Crystal  Symmetry  Functional  Linear specific heat coefficient γ [mJ/(mol K²)]
Ni3In2  P-3m1  PBEsol+DMFT  13.885